DFT results

Formula, Symmetry, System, Theory, Remark, Result
V2S3, P21/c, -, r²SCAN, -, bulk modulus 70 GPa
InGeSb, C2/m, -, r2SCAN+rVV10, -, computed band gap 0.00 eV
anatase TiO2, -, Nb atom occupying a Ti lattice site complexed with an Y atom occupying a Ti lattice site (Nb_Ti–Y_Ti), HSE06, the host may rearrange around Nb_Ti–Y_Ti(+2), transition level above valence band (+2/+1) 0.76 eV; transition level below conduction band (+2/+1) 2.89 eV
InRuI6, C2, -, r2SCAN+rVV10 shifted to the HSE06 gap, -, refractive index at 589 nm (at 28° from a) 2.27; refractive index at 589 nm (at 52° from b) 2.53; refractive index at 589 nm (at 40° from c) 2.72
HgZn3Te4, Pmn21, "(110) surface, outermost layer ZnTe, subsurface Te", r2SCAN+rVV10, -, surface energy 0.38 J/m²
Sc2W3O12, Pbcn, "Cl atom occupying an O lattice site (Cl_O), site 8d at 0.17 0.36 0.2", r2SCAN with HSE06 band edges, -, unpaired electrons (charge +1) 0.00; unpaired electrons (charge 0) 1; unpaired electrons (charge -1) 0.00
MoGeO4, I41md, "(110) surface, 6.8 Å film", PBEsol, -, largest spin moment on one atom 0.000 μB
Ir2RhCu, P4mm, -, PBEsol, -, bulk modulus 288 GPa